Calculated properties

Q: What does SevenNet-0 (machine-learned potential) give for Au<sub>2</sub>Cu<sub>3</sub> (I4/mmm, No. 139) (at 3 GPa)?
A: The volume is 14.1 Å³ per atom.